First-principles data

Calculations on NbI3 in C2/m with HSE06 yield an ion-clamped dielectric constant of 6.29, a n of 2.51, a birefringence δ of 0.750, a below-gap reflectance of 0.185 and an electronic polarizability of 22.1 Å³ per formula unit.
With HSE06, we obtain for Pb15TiO17 in #25 an ion-clamped dielectric constant of 5.80, a n of 2.41, a birefringence δ of 0.112, a below-gap reflectance of 0.171 and an electronic polarizability of 90.4 Å³ per formula unit.